Simulation summary

compound & space group & theory & result \\
\hline
BaHgAsH & P3m1 & r²SCAN, harmonic & ratio of the lowest phonon gap's upper edge to its lower (1 if there is no gap) by r2SCAN 1.18; top of the phonon spectrum by r2SCAN 1096 cm⁻¹; lowest optical phonon at Γ (negative if imaginary) by r2SCAN 74 cm⁻¹; mean frequency of Ba's vibrations by r2SCAN 81 cm⁻¹; root-mean-square displacement of Ba along one axis at 298 K by r2SCAN 0.114 Å; root-mean-square displacement of Ba along one axis at 0 K by r2SCAN 0.0418 Å \\
CsF7Rb2Si & P4/mbm, No. 127 & r²SCAN, harmonic & ratio of the lowest phonon gap's upper edge to its lower (1 if there is no gap) by r2SCAN 1.14; top of the phonon spectrum by r2SCAN 786 cm⁻¹; lowest optical phonon at Γ (negative if imaginary) by r2SCAN 52 cm⁻¹; mean frequency of Rb's vibrations by r2SCAN 83 cm⁻¹; root-mean-square displacement of Rb along one axis at 298 K by r2SCAN 0.134 Å; root-mean-square displacement of Rb along one axis at 0 K by r2SCAN 0.0515 Å \\
antifluorite Li2Te & Fm-3m & r²SCAN, harmonic & ratio of the lowest phonon gap's upper edge to its lower (1 if there is no gap) by r2SCAN 2.08; top of the phonon spectrum by r2SCAN 399 cm⁻¹; lowest optical phonon at Γ (negative if imaginary) by r2SCAN 250 cm⁻¹ \\
LaCuO3 & R-3c & r²SCAN, harmonic & ratio of the lowest phonon gap's upper edge to its lower (1 if there is no gap) by r2SCAN 1; top of the phonon spectrum by r2SCAN 608 cm⁻¹; lowest optical phonon at Γ (negative if imaginary) by r2SCAN 59 cm⁻¹ \\